First-principles data

Calculations on C12H11ClN4O (P-1) with r2SCAN+rVV10 yield an energy above hull of 227 meV/atom, a cohesive energy of 5.01 eV/atom and a density of 1.52 g/cm³.
With r2SCAN+rVV10, we obtain for Ba2Se3 (I41md) an energy above hull of 48 meV/atom, a cohesive energy of 4.41 eV/atom and a density of 5.36 g/cm³.
Calculations on FrNbAs2O8 (C2/m) with r2SCAN yield an energy above hull of 0.0 meV/atom, a density of 4.45 g/cm³ and a formation energy with spin-orbit coupling of -1.930 eV/atom.
With r2SCAN+rVV10, we obtain for Cd(H2PO2)2 (C2/c) an energy above hull of 50 meV/atom, a cohesive energy of 3.85 eV/atom and a density of 3.13 g/cm³.
Calculations on Ga2MnBr6Cl2 (C2/m) with r2SCAN+U+rVV10 yield an energy above hull of 9 meV/atom and a density of 3.80 g/cm³.
Calculations on C15H15IN2O4 (Cc) with r2SCAN+rVV10 yield an energy above hull of 256 meV/atom, a cohesive energy of 4.89 eV/atom, a density of 1.80 g/cm³ and a formation energy with spin-orbit coupling of -0.212 eV/atom.
With r2SCAN+rVV10, we obtain for Sr3Na3SbAs2 (P-62m) an energy above hull of 10 meV/atom, a cohesive energy of 3.06 eV/atom, a density of 3.96 g/cm³ and a formation energy with spin-orbit coupling of -1.049 eV/atom.
Calculations on BiGdSe3 (R3m) with r2SCAN+rVV10 yield an energy above hull of 54 meV/atom, a cohesive energy of 4.24 eV/atom, a density of 6.92 g/cm³ and a formation energy with spin-orbit coupling of -1.199 eV/atom.